Simulation summary

MS-B86bl run on lead zinc selenide (Pb3ZnSe4) [P4/mmm] finished: cell volume = 220.6 Å³, number of formula units Z = 1
HISS+SOC run on intermetallic HfPtGa [P6_3/mmc] (remark: doubtful: it relaxed to a cell whose proportions differ from the given one's by over 8%) finished: unit-cell volume = 102.0 Å³, number of atoms in the cell = 6